DFT results

Task: estimate the r²SCAN result for VTaH4 in R-3m, no. 166.
Answer: maximum magnetic moment on an individual atom 1.26 μ_B, magnetisation μ_0M 0.00 T, magnitude of the spin polarization at the Fermi level 0.0 % and energy gain of the FM state over the most stable alternative spin configuration -93 meV per magnetic atom